Simulation summary

| compound | symmetry | system | method | remark | result |
|---|---|---|---|---|---|
| Sr0.905Ba0.095TiO3 | Pm-3m | random alloy | HSE06 | - | calculated band gap 3.54 eV |
| cubic PtAl(100)/tetragonal RuIn<sub>3</sub>(001) stack | - | - | r2SCAN+rVV10 | this method failed a lab check: work of separation | work of separation 2.00 J/m² |
| Y<sub>2</sub>Ni<sub>4</sub>CuGa<sub>3</sub> | P-4m2 | - | r²SCAN | - | shear modulus 36.3 GPa; Young's modulus 99.2 GPa; Poisson ratio 0.37; density 7.27 g/cm³; hydrostatic bulk modulus 122 GPa; universal anisotropy index 1.1 |
| C<sub>16</sub>H<sub>16</sub>BClFeO<sub>3</sub> | P-1 | - | r2SCAN+rVV10 | - | hole mass (at 12° from b) 16 m_e; hole mass (at 28° from the normal to the bc plane) 41 m_e |